DFT results

According to r2SCAN, MnCrSb₂ (P3̄m1, no. 164) has a net magnetic moment per formula unit of 6.70 μB.

According to r²SCAN+D3(BJ), TiHfBr₅I (Cm, no. 8) (remark: another spin order may be lower) has a net magnetic moment per formula unit of 1.99 μB.

At the r2SCAN level, Sn₂Cu₂Eu (C2/m, no. 12) shows a net magnetic moment per formula unit of 0.00 μB.

At the r2SCAN level, InMg₂CuSe₄ (I4̄2m, no. 121) shows a net magnetic moment per formula unit of 0.00 μB.

At the r²SCAN+rVV10 level, V₂CAs₂ (R3̄m, no. 166) shows a net magnetic moment per formula unit of 0.00 μB.

At the r²SCAN+rVV10 level, Ag2Mg5Cd3I18 (P1) shows a net magnetic moment per formula unit of 0.00 μB.

According to PBEsol, AlMn (Pmma, no. 51) (remark: other calculations of this phase find no net moment) has a net magnetic moment per formula unit of 2.23 μB.

According to r2SCAN, ZrK₂Rb₂Po₄ (C2/c, no. 15) has a net magnetic moment per formula unit of 0.00 μB.

According to r²SCAN+rVV10, PdLaAs (P6₃/mmc, no. 194) has a net magnetic moment per formula unit of 0.00 μB.

At the r2SCAN level, Ti₃Ge₇O₂₀ (Cmmm, no. 65) shows a net magnetic moment per formula unit of 0.00 μB.

According to LDA, Zn₂MnCa (P4/nmm, no. 129) (remark: another spin order may be lower) has a net magnetic moment per formula unit of 2.91 μB.

At the r2SCAN level, Li2NiHfO4 (I-4m2) shows a net magnetic moment per formula unit of 0.00 μB.

At the LDA level, VCaO₂ (R3̄m, no. 166) (remark: not the ground state) shows a net magnetic moment per formula unit of 1.73 μB.

At the r2SCAN level, VCu2Al (Fm-3m) (remark: another spin order may be lower) shows a net magnetic moment per formula unit of 1.71 μB.

According to r2SCAN, InRuLa₂O₆ (I4/m, no. 87) (remark: another spin order may be lower) has a net magnetic moment per formula unit of 1.0 μB.

According to r²SCAN+rVV10, AlInSb₂ (I4̄2d, no. 122) has a net magnetic moment per formula unit of 0.00 μB.